First-principles data

r2SCAN+rVV10 predicts that Cs2PdIClBr2 [Pm] has a volume of the conventional unit cell of 284.0 Å³, a number of atoms in the cell of 7 and a volume per atom of 40.57 Å³.
MS-B86bl gives ScPt2Ni [Cmmm] a conventional cell volume of 117.5 Å³, a number of atoms in the cell of 8 and a volume per atom of 14.68 Å³.
PBEsol gives CaCu2GeSe4 [I-4] a unit-cell volume (16 atoms) of 383.8 Å³.
PET-OMat-S (machine-learned potential) predicts that Y4TiP5 [I4/m] has a unit-cell volume (Z = 2) of 423.2 Å³.